Simulation summary

Within r²SCAN+U, NiGaBO4 (Cmcm) is found to have a ΔE_f of -2.02 eV/atom.

dry ice (CO2) (at 2 GPa) was studied in LDA (remark: doubtful), where its hole conductivity effective mass (directional harmonic mean) equals 4.029 m0.

Within r²SCAN+U and HSE06, MnSbO4 (Cmmm) is found to have a static dielectric constant κ of 10.6.

Within r2SCAN, a (101) slab of Ba4YSbO8 (Cmmm) (top layer O, then Ba4YSbO6, from the bulk band edges) is found to have a VBM depth below vacuum of 3.99 eV.

LaTaS4 (I41/amd) was studied in r²SCAN+rVV10, where its m*_DOS (electrons) equals 0.76 m0, its effective conduction band density of states (300 K) equals 1.7e+19 per cm³, its energy distance from the lowest conduction band to the next equals 0.64 eV, its m_h* equals 1.6 m0, its density-of-states mass m_d* for holes equals 2.5 m0 and its N_v at 300 K equals 9.8e+19 per cm³.

Within r2SCAN, Na6TeO6 (R-3) is found to have a principal component of the electric field gradient at the sodium site of -2.10 ×10²¹ V/m², a quadrupole asymmetry parameter for sodium of 0.65, a Na NQCC (absolute value) of 5.28 MHz, a highest Na NQR frequency of 2.82 MHz, a principal component of the electric field gradient at the tellurium site of 0.31 ×10²¹ V/m² and a quadrupole asymmetry parameter for tellurium of 0.00.

Within r2SCAN, CaSnTeO6 (P312) (temp. 600 K) is found to have a heat-carrier mean free path (median) of 18 nm, a median phonon group velocity (heat-carrying modes) of 3.0 km s⁻¹ and a median τ_ph (heat carriers) of 5.6 ps.

ordered BiAs0.5P0.5 (R3m) was studied in r²SCAN+rVV10, where its principal component of the electric field gradient at the arsenic site equals -3.52 ×10²¹ V/m², its quadrupole asymmetry parameter for arsenic equals 0.00, its As NQCC (absolute value) equals 26.5 MHz, its highest As NQR frequency equals 13.2 MHz, its principal component of the electric field gradient at the phosphorus site equals -2.18 ×10²¹ V/m² and its quadrupole asymmetry parameter for phosphorus equals 0.00.